* WCrMnGa (space group F-43m): r2SCAN + spin-orbit coupling spin magnetization 0.45 T